DFT results

orthorhombic intermetallic Mg$_{5}$PdAu$_{2}$ (space group Pbam) was studied in r2SCAN, where its abs. cross section per particle volume (small sphere in water, 400–700 nm) equals 18 μm²/μm³ and its abs. cross section per particle volume (small sphere in water, 700–1350 nm) equals 1.7 μm²/μm³.

Within r2SCAN, Rh7Pd (space group Fm-3m) is found to have an abs. cross section per particle volume (small sphere in water, 400–700 nm) of 6.4 μm²/μm³ and an abs. cross section per particle volume (small sphere in water, 700–1350 nm) of 1.4 μm²/μm³.

orthorhombic AgAu$_{4}$Ge (silver gold germanide) (space group Amm2) was studied in r2SCAN, where its abs. cross section per particle volume (small sphere in water, 400–700 nm) equals 19 μm²/μm³ and its abs. cross section per particle volume (small sphere in water, 700–1350 nm) equals 2.7 μm²/μm³.

orthorhombic intermetallic Nb$_{6}$Ru$_{5}$Cu (space group Immm) was studied in r2SCAN, where its abs. cross section per particle volume (small sphere in water, 400–700 nm) equals 9.0 μm²/μm³ and its abs. cross section per particle volume (small sphere in water, 700–1350 nm) equals 4.1 μm²/μm³.

rhombohedral intermetallic BaPd$_{2}$In (space group R$\bar{3}$m) was studied in r2SCAN, where its abs. cross section per particle volume (small sphere in water, 400–700 nm) equals 29 μm²/μm³ and its abs. cross section per particle volume (small sphere in water, 700–1350 nm) equals 7.6 μm²/μm³.

Zr2AsN (space group P63/mmc) was studied in r2SCAN, where its abs. cross section per particle volume (small sphere in water, 400–700 nm) equals 14 μm²/μm³ and its abs. cross section per particle volume (small sphere in water, 700–1350 nm) equals 5.1 μm²/μm³.

Within r2SCAN+rVV10, rhombohedral AuBi$_{2}$As (gold bismuth arsenide) (space group R3m) is found to have an abs. cross section per particle volume (small sphere in water, 400–700 nm) of 7.2 μm²/μm³ and an abs. cross section per particle volume (small sphere in water, 700–1350 nm) of 2.0 μm²/μm³.

Within r2SCAN, pyrochlore Cu$_{2}$Hg$_{2}$SF$_{6}$ is found to have an abs. cross section per particle volume (small sphere in water, 400–700 nm) of 2.1 μm²/μm³ and an abs. cross section per particle volume (small sphere in water, 700–1350 nm) of 1.4 μm²/μm³.